Computed values

Crystal; Symmetry; Functional; Remark; M_tot per f.u. [μ_B]
MgAuSeI; No. 26; HSEsol; -; 0.00
Ni3S4; Fd-3m; DFT (r2SCAN); -; 0.25
AgGa2AsS2; No. 186; DFT (r2SCAN); -; 0.00
Sr2Cr3O8; C2/m; DFT (r2SCAN); another spin order may be lower; 5.99
Hg3Cd8MoS12; No. 1; r2SCAN+rVV10; -; 0.00
Be2PN3; No. 44; DFT (r2SCAN); -; 0.00
γ-SnF2; P41212; r2SCAN+rVV10; -; 0.00
Co3ZnB; No. 221; DFT (r2SCAN); -; 4.2
Na2RhH2F8; No. 12; DFT (r2SCAN); -; 1.00
Co2Si; No. 225; HISS; "doubtful; other calculations of this phase find no net moment"; 1.16
Li4MoFe3P4; Amm2; DFT (r2SCAN); "doubtful; another spin order may be lower"; 2.76
Co6AlGe; No. 123; DFT (PBEsol); -; 7.78
ThCo3; P63/mmc; DFT (r2SCAN); -; 2.67
ferroelectric LiNbO3; R3c; hybrid DFT (HSE06); -; 0.00
CaTiC; P-3m1; DFT (r2SCAN); the magnetic order is undecided; 0.28
Sr2VS4; No. 139; DFT (PBEsol); another spin order may be lower; 0.73
Al3PSe2S; No. 8; r2SCAN+rVV10; -; 0.00
PuNiIn5; P4/mmm; DFT (r2SCAN); -; 0.00
MgGa2SiN4; No. 121; DFT (r2SCAN); -; 0.00
Mn4CP; No. 97; hybrid DFT (HSE06); "doubtful: it relaxed to a cell whose proportions differ from the given one's by over 8%; another spin order may be lower"; 14.02
Co3Ru3Ni2; No. 25; LAK; another spin order may be lower; 11.14
TlInF6; R-3; DFT (r2SCAN); -; 0.00
Mg3CuS4; No. 187; DFT (r2SCAN); another spin order may be lower; 1.00
TaCo3; No. 139; hybrid DFT (HSE06); -; 3.79